Simulation summary

Rb2Ga2Se3 (space group C2/m) / r²SCAN+rVV10 shifted to the HSE06 gap / calculated excess of the optical onset over the energy gap 0.08 eV / direct absorption onset at α = 10 μm⁻¹ 3.11 eV / α at 589 nm (direct transitions only) 1.1 per μm / ideal solar cell efficiency η (thickness L = 0.5 μm, direct absorption) 19.2 %
TiVO4 (space group No. 6) / r²SCAN+U shifted to the HSE06 gap / calculated excess of the optical onset over the energy gap 0.32 eV / direct absorption onset at α = 10 μm⁻¹ 2.86 eV / α at 589 nm (direct transitions only) 0.00 per μm / ideal solar cell efficiency η (thickness L = 0.5 μm, direct absorption) 6.0 %